DFT (r2SCAN) run on Zn3Au5 [#123] finished: E_form = -0.18 eV per atom
r2SCAN+rVV10 with HSE06 band edges run on cubic VFeSb (110)/SiO2 (100) (I-42d) junction finished: VBO (film − the substrate) = 4.09 eV, CBO (film − the substrate) = -2.29 eV
DFT (r2SCAN) run on S in Ni at 550 K finished: Gibbs free energy of grain boundary segregation = -1.276 eV, grain boundary segregation energy for the lowest-energy site = -1.672 eV, volume misfit of the solute atom = 1.846 Å^3
DFT (r2SCAN) run on Ag2Sr [#74] finished: intraband plasma frequency = 4.51 eV, Fermi-surface rms average of v_F = 7.63 ×10⁵ m/s, resistivity–mean free path product (ρλ) = 19.0 ×10⁻¹⁶ Ω m², ω_p,min = 4.07 eV, Drude plasma energy (maximum over directions) = 4.95 eV, resistivity scaling figure of merit ρλ for the best axis = 16.1 ×10⁻¹⁶ Ω m²
r2SCAN+U run on Mn2TbBaO6 [#14] finished: O 2p orbital occupancy per atom = 5.1, DOS-weighted average of E − E_F over occupied O 2p states = -3.41 eV
DFT (r2SCAN) run on Ga2SiSe [I-42d] finished: B/G ratio = 1.68, longitudinal speed of sound = 5.09 km/s, speed of sound (transverse waves) = 2.93 km/s, average sound speed v_avg = 3.25 km/s, Θ_D = 340 K, κ_min = 0.75 W/(m·K)
r2SCAN+rVV10 run on Ba2BiAs2 [Cmmm] finished: λ_dip (reflectance) = 550 nm, reflectance R(λ_dip) = 35 %
r2SCAN+rVV10 run on InAg4Y3S8 [#166] finished: vibrational free energy F_vib at T = 50 K = 27 meV/atom, vibrational free energy F_vib at T = 100 K = 21 meV/atom, vibrational free energy F_vib at T = 200 K = -3 meV/atom, vibrational free energy F_vib at T = 298 K = -39 meV/atom, vibrational free energy F_vib at T = 600 K = -190 meV/atom, vibrational free energy F_vib at T = 1000 K = -449 meV/atom
r2SCAN+rVV10 run on NiTa2S5 [#63] finished: avg. Bader charge (Ni) = 0.23 e, avg. Bader charge (Ta) = 2.07 e, avg. Bader charge (S) = -0.87 e
GW (G0W0 from r2SCAN) run on Sr2FeAsO6 [I4/m], spins alternating (110) planes (remark: doubtful: differences from other cells or methods may come from unequal k-meshes, smearings or other settings) finished: calculated band gap E_g = 2.82 eV
r2SCAN+SOC run on Ba2SnSbAs [P21/m] (remark: The undoped crystal's own electrons and holes change the coefficient by 10 μV/K or more up to 10¹⁹ per cm³ at 300 K, up to 10²⁰ at 600 K and up to 10²⁰ at 900 K, and the second set's often at heavier doping and lower temperature too. Those values, of which some even have their sign reversed, hang on the gap, and on giving electrons and holes the same relaxation time. r2SCAN usually makes a gap too narrow. HSE06 gives these bands a gap of 0.28 eV) finished: ratio of electrical conductivity to relaxation time at room temperature without doping = 0.21 ×10¹⁸ per Ω m s, ratio of electrical conductivity to relaxation time at 600 K without doping = 1.3 ×10¹⁸ per Ω m s, ratio of electrical conductivity to relaxation time at 900 K without doping = 3.0 ×10¹⁸ per Ω m s
r2SCAN+rVV10 run on VK2Se3 [#2] finished: maximum spin moment within an atomic sphere = 0.50 Bohr magnetons
r2SCAN+U+rVV10 run on PbCuMn2Cl8 [Cmmm] finished: b-axis hole effective mass = 0.48 mₑ, hole effective mass along [001] = 7.5 mₑ, hole eff. mass (a direction) = 12 mₑ
DFT (r2SCAN) run on Sn3AuLa2 [#69] finished: ρλ along the worst axis = 37.8 ×10⁻¹⁶ Ω m²
r2SCAN+rVV10 run on Ca2ScHfSb4 [P2/m] finished: bare intraband plasma frequency ħω_p = 2.96 eV, lowest bare plasma energy over all polarisations = 2.23 eV, ħω of the lowest plasmon = 14.84 eV, opaque-surface solar absorptance α_sol = 58 %, T_lum (film thickness 10 nm) = 47 %, width of the hyperbolic region = 0.00 eV
HSE06+SOC run on Al10Si2O19 [#6], mobile electrons finished: maximum PF/τ at room temperature = 3.2 ×10¹⁰ W/(m K² s), maximum PF/τ at 600 K = 6.9 ×10¹⁰ W/(m K² s), maximum PF/τ at 900 K = 10 ×10¹⁰ W/(m K² s)
DFT (r2SCAN) run on ordered Hg0.4Zn0.6Se0.8Te0.2 [#160] finished: mean atomic volume = 26.6 Å³/atom
DFT (r2SCAN) run on RhCo2Te6 [#12] finished: CIELAB lightness = 79, colour parameter a* = -1, CIE 1976 b* coordinate = 3, colour coordinate C* (CIELAB) = 4
hybrid DFT (HSE06) run on ordered Hf0.5Zr0.5O2 [#7], W-Si pair (W_Hf–Si_Hf), ordered alloy finished: (3+/2+) CTL above the VBM = 0.63 eV, (3+/2+) CTL below the CBM = 4.95 eV, (2+/1+) CTL above the VBM = 3.26 eV, (2+/1+) CTL below the CBM = 2.32 eV, (1+/0) CTL above the VBM = 3.85 eV, (1+/0) CTL below the CBM = 1.73 eV
DFT (r2SCAN) run on IrTl2F6 [#164] finished: magnetization M = 0.00 μB per atom
DFT (r2SCAN) run on In2YSr [#123] finished: interband imaginary permittivity ε″ at 0.5 eV = 32, interband imaginary permittivity ε″ at 0.75 eV = 28, interband imaginary permittivity ε″ at 1 eV = 21, interband imaginary permittivity ε″ at 1.25 eV = 20, interband imaginary permittivity ε″ at 1.5 eV = 21, interband imaginary permittivity ε″ at 2 eV = 24
r2SCAN+rVV10 shifted to the HSE06 gap run on La3CrSe6 [Pnnm] finished: refractive index for 589 nm light polarised parallel to the a-axis = 3.41, refractive index along the b axis at 589 nm = 3.40, n_c(589 nm) = 3.47
DFT (r2SCAN) run on Mg5Pd6Zn [Immm] finished: Pd 4d orbital occupancy per atom = 9.6, DOS-weighted average of E − E_F over occupied Pd 4d states = -3.28 eV, Zn 3d orbital occupancy per atom = 10, DOS-weighted average of E − E_F over occupied Zn 3d states = -7.31 eV
r2SCAN+rVV10 run on SrTl3Cs3I8 [#166] finished: mean atomic volume = 51.1 Å³/atom
r2SCAN+SOC run on Sr4Bi2O [I4mm], electrons (remark: The undoped crystal's own electrons and holes change the coefficient by 10 μV/K or more up to 10¹⁸ per cm³ at 900 K, and the second set's often at heavier doping and lower temperature too. Those values hang on the gap, and on giving electrons and holes the same relaxation time. r2SCAN usually makes a gap too narrow. HSE06 gives these bands a gap of 0.88 eV) finished: largest ratio of power factor to scattering time at room temperature with a thermopower of at least 100 μV/K in magnitude = 2.5 ×10¹⁰ W/(m K² s), largest ratio of power factor to scattering time at 600 K with a thermopower of at least 100 μV/K in magnitude = 8.2 ×10¹⁰ W/(m K² s), largest ratio of power factor to scattering time at 900 K with a thermopower of at least 100 μV/K in magnitude = 24 ×10¹⁰ W/(m K² s)
r2SCAN with HSE06 band edges run on delta-BiB3O6, Be on the B site, at (0.0, 0.82, 0.08), Wyckoff 4a (remark: further charges may be stable) finished: ZPL of the conduction-band-to-defect transition (initial charge state 0) = 4.37 eV, d_FC (electron capture, initial charge state 0) = 1.20 eV, ⟨ħω⟩ (e⁻ capture, initial q = 0) = 92 meV, classical barrier for nonradiative electron capture in the 0 charge state = 2.10 eV, emission maximum assuming radiative electron capture by a center of charge 0 = 3.17 eV, emission linewidth at room temperature for electron capture by the 0 charge state = 0.81 eV
DFT (LDA) run on Zr3MoCN3 [Amm2] (remark: doubtful: it includes the strain energy of another functional's geometry) finished: E_form = -1.50 eV per atom
evGW0@PBEsol run on NbGaBa2O6 [#123] finished: calculated E_g (direct) = 3.080 eV
r2SCAN+SOC run on Cr4MgAgSe8 [#216] finished: orbital moment μ_L of Ag for spins parallel to the a axis = 0.004 Bohr magnetons, orbital moment μ_L of Cr for spins parallel to the a axis = -0.009 Bohr magnetons
DFT (r2SCAN) run on Ti2Rh5As [Pbam] finished: principal component of the electric field gradient at the titanium site = -2.06 ×10²¹ V/m², η of the EFG at Ti = 0.43, unsigned quadrupole coupling constant (QCC) of Ti = 12.3 MHz, max. NQR freq. (Ti) = 2.58 MHz, principal component of the electric field gradient at the arsenic site = 9.08 ×10²¹ V/m², η of the EFG at As = 0.25
rev-vdW-DF2 run on ZnPd3 [#47] finished: calculated band gap E_g = 0.00 eV
r2SCAN+rVV10 run on PbTl3Cs3Cl8 [#166] finished: principal component of the electric field gradient at the cesium site = -7.57 ×10²¹ V/m², η of the EFG at Cs = 0.16, unsigned quadrupole coupling constant (QCC) of Cs = 0.628 MHz, max. NQR freq. (Cs) = 0.134 MHz, principal component of the electric field gradient at the thallium site = 4.79 ×10²¹ V/m², η of the EFG at Tl = 0.20